With r2SCAN+rVV10, we obtain for orthorhombic TaNF2 in Pmc21 a unit-cell volume (Z = 2) of 124.1 Å³.
With DFT (PBEsol), we obtain for rhombohedral CsBiSTe in R3m a unit-cell volume (hexagonal axes, 12 atoms) of 411.9 Å³.
Calculations on LiH in Fm-3m with PET-MAD-S 1.6+D3(BJ) (machine-learned potential) yield a unit-cell volume of 61.15 Å³, a number of formula units Z of 4 and a volume per atom of 7.643 Å³.
Calculations on monoclinic Zn4CO in P21 with DFT (r2SCAN) yield a unit-cell volume (Z = 8) of 673.9 Å³.
With DFT (PBE), we obtain for Au3NbSe3S in R3m a unit-cell volume (hexagonal axes, Z = 3) of 674.9 Å³.
Calculations on orthorhombic indium aluminum nitride In3AlN4 in Amm2 with DFT (PBEsol) yield a unit-cell volume (16 atoms) of 226.0 Å³.
With DFT (PBEsol), we obtain for tetragonal W-Ru-Pt compound W2RuPt in I4/mmm a unit-cell volume (8 atoms) of 118.0 Å³.
Calculations on orthorhombic Np3(SH)S5 in Cmc21 with DFT (r2SCAN) yield a unit-cell volume (40 atoms) of 925.6 Å³ and a volume per atom of 23.14 Å³.
With SevenNet-0 (machine-learned potential), we obtain for tetragonal Y-Ru-Au compound Y3RuAu2 in P4/mmm a unit-cell volume (Z = 1) of 134.0 Å³.
With SCAN, we obtain for chalcopyrite CdSnP2 in I-42d a unit-cell volume of 405.0 Å³ and a number of formula units Z of 4.
Calculations on tetragonal platinum sulfide PtS in P42/m with DFT (PBEsol) yield a unit-cell volume of 269.0 Å³ and a number of formula units Z of 8.
Calculations on monoclinic K2SnSeTe in P21/m with DFT (r2SCAN) yield a unit-cell volume of 394.3 Å³ and a number of atoms in the cell of 10.
Calculations on triclinic Ta-W compound TaW in P-1 with EAM (force field) yield a unit-cell volume of 269.1 Å³, a number of atoms in the cell of 16 and a volume per atom of 16.82 Å³.
With DFT (PBEsol), we obtain for rhombohedral SiSn in R3m a unit-cell volume (hexagonal axes) of 643.4 Å³ and a number of atoms in the cell of 24.
With EAM (force field), we obtain for tetragonal Pt-Pd-Cu compound Pt5PdCu4 in P4/mmm a unit-cell volume (Z = 1) of 132.0 Å³.
Calculations on monoclinic AgInSeS in Pm with DFT (PBEsol) yield a unit-cell volume of 205.8 Å³, a number of formula units Z of 2 and a volume per atom of 25.73 Å³.
With DFT (r2SCAN), we obtain for monoclinic Nb-In compound Nb5In2 in C2/m a unit-cell volume (Z = 2) of 266.1 Å³.
Calculations on SiO2 in C2/c with DFT (PBEsol) yield a unit-cell volume (24 atoms) of 365.7 Å³.
Calculations on trigonal gallium telluride GaTe3 in P-3m1 with r2SCAN+D4 yield a unit-cell volume of 259.0 Å³ and a number of formula units Z of 2.
With revTPSS, we obtain for cubic antiperovskite Ca3BiN a unit-cell volume of 117.9 Å³ and a number of formula units Z of 1.
Calculations on orthorhombic Y3Mg2RuIr2Zn in Amm2 with DFT (r2SCAN) yield a unit-cell volume (18 atoms) of 356.9 Å³.
Calculations on trigonal Mo4SSe7 in P3m1 with rev-vdW-DF2 yield a unit-cell volume of 241.7 Å³, a number of formula units Z of 1 and a volume per atom of 20.15 Å³.
Calculations on orthorhombic Mo-Cu compound MoCu3 in Pmmn with SevenNet-0 (machine-learned potential) yield a unit-cell volume (8 atoms) of 101.6 Å³ and a volume per atom of 12.70 Å³.
With DFT (PBEsol), we obtain for monoclinic Mg2Se3S in Pm (remark: doubtful: it relaxed to a cell whose proportions differ from the given one's by over 8%) a unit-cell volume (6 atoms) of 140.5 Å³.